First-principles data

Crystal & Space group & Theory & Remark & Result \\
\hline
Ti$_3$PtO & Pm$\bar{3}$m, no. 221 & AM05 & doubtful & net moment per formula unit 0.00 μB \\
Re$_2$OBr$_4$Cl$_2$ & C2/m, no. 12 & r2SCAN+rVV10 & - & M$_{tot}$ 0.00 μB per formula unit \\
HfAu$_2$ & I4/mmm, no. 139 & r2SCAN & - & net magnetic moment 0.17 μB per formula unit \\
Ca$_2$Pd$_2$CoNiP$_4$ & C222, no. 21 & PBEsol & another spin order may be lower & total spin moment 0.97 μB per formula unit \\
YPt$_7$Si$_6$ & R$\bar{3}$m, no. 166 & r2SCAN & - & M$_{tot}$ 0.00 μB per formula unit \\
PtPdNi$_4$ & R$\bar{3}$m, no. 166 & rSCAN & another spin order may be lower & net moment 3.74 μB/formula unit \\
RbLiMgO$_2$ & C2/m, no. 12 & r2SCAN & - & total magnetic moment per formula unit 0.00 μB \\
Mg2FeIr5Si2 & P4/mbm & r2SCAN & - & net magnetic moment 4.44 μB/formula unit \\
BaGe$_3$ & P6$_3$/mmc, no. 194 & r2SCAN & - & magnetic moment per formula unit 0.00 μB \\
Ag$_2$MgGeO$_4$ & Pc, no. 7 & r2SCAN & - & total magnetic moment per formula unit 0.00 μB \\
Ca$_2$Co$_2$N$_3$ & C2/m, no. 12 & MVS & another spin order may be lower & total spin moment per formula unit 4.67 μB \\
AgZnI$_3$ & Cm, no. 8 & r2SCAN+rVV10 & - & total magnetic moment per formula unit 0.00 μB \\